{"formula": "cubic BAs", "sg": "F-43m", "case": "As on B's site next to As on B's site", "xc": "r2SCAN", "remark": "at or just beyond a band edge in HSE06", "ε(0/-) − E_v [eV]": 1.53}
{"formula": "melt-quenched amorphous O-Zr-Al (18.2 at.% Zr and 18.2 at.% Al, balance O)", "case": "Ta_Zr defect, site average", "xc": "HSE06", "remark": "this method failed its lab check; a learned potential made the glass", "ε(+/0) − E_v [eV]": 4.32, "E_c − ε(+/0) [eV]": 0.95, "ε(0/-) − E_v [eV]": 4.82, "E_c − ε(0/-) [eV]": 0.45, "ε(+/-) − E_v [eV]": 4.57, "E_c − ε(+/-) [eV]": 0.70}
{"formula": "Ba2GeAs2", "sg": "P21/c", "case": "O on As's site, site 4e at 0.24 0.6 0.66", "xc": "r2SCAN+rVV10 with HSE06 band edges", "ε(+/-) − E_v [eV]": 0.40, "E_c − ε(+/-) [eV]": 0.52}
{"formula": "CsTmS₂", "sg": "R3̄m", "case": "v_S defect", "xc": "r2SCAN+rVV10 with HSE06 band edges", "remark": "further charges may be stable; 4f levels left out", "ε(2+/+) − E_v [eV]": 1.86, "E_c − ε(2+/+) [eV]": 1.14, "ε(+/0) − E_v [eV]": 2.88, "E_c − ε(+/0) [eV]": 0.13}
{"formula": "Na₃BP₂", "sg": "P2₁/c", "case": "Si_B defect", "xc": "HSE06", "ε(+/0) − E_v [eV]": 0.97, "E_c − ε(+/0) [eV]": 1.64, "ε(0/-) − E_v [eV]": 1.47, "E_c − ε(0/-) [eV]": 1.14}
{"formula": "cubic Sc2O3", "sg": "Ia-3", "case": "Zr on Sc's site next to a vacancy of Sc", "xc": "HSE06", "remark": "the host may rearrange around Zr_Sc–v_Sc(+2); the host may rearrange around Zr_Sc–v_Sc(+1)", "ε(2+/+) − E_v [eV]": 0.68, "E_c − ε(2+/+) [eV]": 5.02}
{"formula": "La₂Pd₂O₅", "sg": "P4₂/m", "case": "Pd_La defect", "xc": "r2SCAN with HSE06 band edges", "remark": "further charges may be stable", "ε(0/-) − E_v [eV]": 0.75, "E_c − ε(0/-) [eV]": 2.12}
{"formula": "SrGaAlS₄", "sg": "P4/nbm", "case": "v_S defect", "xc": "r2SCAN with HSE06 band edges", "remark": "further charges may be stable", "ε(2+/0) − E_v [eV]": 1.56, "E_c − ε(2+/0) [eV]": 2.19}
{"formula": "wurtzite ZnO", "sg": "P63mc", "case": "Ag on Zn's site next to interstitial Li", "xc": "HSE06", "ε(+/0) − E_v [eV]": 0.61, "E_c − ε(+/0) [eV]": 1.92}
{"formula": "RbSn₂(PO₄)₃", "sg": "R3̄", "case": "F_O defect, 18f site at (0.03, 0.83, 0.1)", "xc": "HSE06", "remark": "further charges may be stable", "ε(+/-) − E_v [eV]": 4.54, "E_c − ε(+/-) [eV]": 1.16}
{"formula": "Sr₃Ga₂P₄", "sg": "C2/c", "case": "Ga_Sr defect, 8f site at (0.12, 0.37, 0.54)", "xc": "DD-RSH-CAM", "ε(+/-) − E_v [eV]": 0.63, "E_c − ε(+/-) [eV]": 1.31}
{"formula": "MgHg₂Se₃", "sg": "Imm2", "case": "Al_Mg defect", "xc": "r2SCAN+rVV10 with HSE06 band edges", "ε(+/0) − E_v [eV]": 0.96, "E_c − ε(+/0) [eV]": 0.01}
{"formula": "SrLaGaO₄", "sg": "I4mm", "case": "Si_Ga defect", "xc": "HSE06", "remark": "further charges may be stable", "ε(+/0) − E_v [eV]": 4.77, "E_c − ε(+/0) [eV]": 0.01}
{"formula": "NaLuS₂", "sg": "R3̄m", "case": "Mg_Lu defect", "xc": "r2SCAN with HSE06 band edges", "ε(0/-) − E_v [eV]": 0.41, "E_c − ε(0/-) [eV]": 2.87}
{"formula": "monoclinic ZrO₂", "sg": "P2₁/c", "case": "N_O-La_Zr", "xc": "HSE06", "ε(3+/+) − E_v [eV]": 1.62, "E_c − ε(3+/+) [eV]": 3.59, "ε(+/0) − E_v [eV]": 2.04, "E_c − ε(+/0) [eV]": 3.17, "ε(0/2-) − E_v [eV]": 2.29, "E_c − ε(0/2-) [eV]": 2.92}
{"formula": "ordered ZnGe₀.₅Si₀.₅N₂", "sg": "I4̄", "case": "v_Si defect", "xc": "HSE06", "remark": "further charges may be stable", "ε(0/3-) − E_v [eV]": 3.28, "E_c − ε(0/3-) [eV]": 0.73, "ε(3-/4-) − E_v [eV]": 3.71, "E_c − ε(3-/4-) [eV]": 0.30}
{"formula": "Mg₂InPN₄", "sg": "Pmn2₁", "case": "v_N defect, Wyckoff position 4b at (0.21, 0.82, 0.1)", "xc": "HSE06", "ε(0/-) − E_v [eV]": 2.93, "E_c − ε(0/-) [eV]": 0.28}
{"formula": "HfSiO4", "sg": "I41/amd", "case": "Y on Hf's site next to Y on Hf's site", "xc": "r2SCAN", "ε(0/-) − E_v [eV]": 0.11, "ε(-/2-) − E_v [eV]": 0.37}
{"formula": "Ag2CdSiSe3S", "sg": "Cm", "case": "In on Cd's site", "xc": "HSE06", "ε(+/-) − E_v [eV]": 1.34, "E_c − ε(+/-) [eV]": 0.18}
{"formula": "LaTa₃O₉", "sg": "Pnma", "case": "Taᵢ defect", "xc": "HSE06", "ε(5+/3+) − E_v [eV]": 2.83, "E_c − ε(5+/3+) [eV]": 1.47}
{"formula": "CaAl4S7", "sg": "Pmn21", "case": "Ca vacancy", "xc": "HSE06", "ε(2+/0) − E_v [eV]": 1.22, "E_c − ε(2+/0) [eV]": 3.30, "ε(0/-) − E_v [eV]": 1.38, "E_c − ε(0/-) [eV]": 3.14, "ε(-/2-) − E_v [eV]": 1.52, "E_c − ε(-/2-) [eV]": 3.00}
{"formula": "ZnSb2O6", "sg": "P42/mnm", "case": "interstitial H", "xc": "DD-RSH-CAM", "ε(+/0) − E_v [eV]": 4.07, "E_c − ε(+/0) [eV]": 0.03}
{"formula": "CaY₂S₄", "sg": "Pnma", "case": "Cl_S defect, Wyck. 4c, x/a = 0.03, y/b = 0.25, z/c = 0.88", "xc": "HSE06", "remark": "further charges may be stable", "ε(+/0) − E_v [eV]": 2.43, "E_c − ε(+/0) [eV]": 0.03}
{"formula": "zinc-blende InP", "sg": "F-43m", "case": "Cd on In's site next to P on In's site", "xc": "HSE06", "ε(+/0) − E_v [eV]": 1.22, "E_c − ε(+/0) [eV]": 0.13, "ε(0/-) − E_v [eV]": 1.31, "E_c − ε(0/-) [eV]": 0.05}